Simulation summary

HfTiNi2H6 (space group Amm2) | r2SCAN | elastic shear modulus: 75 GPa | modulus of elasticity: 197 GPa
monoclinic ZrO2, nitrogen substituting for oxygen neighboring nitrogen substituting for oxygen | r2SCAN | lowest energy found relative to the nearest-neighbour configuration for defects 3.66 Å apart in charge state -2: -0.02 eV | lowest energy found relative to the nearest-neighbour configuration for defects 3.88 Å apart in charge state -2: -0.05 eV